Computed values

Within HSE06, MgTeO4 (space group P2_1/c, #14) (wavelength: 193) is found to have an index of refraction at λ = 193 nm (HSE06) of 2.09 and an optical birefringence at a wavelength of 193 nm based on the HSE06 electronic structure of 0.156.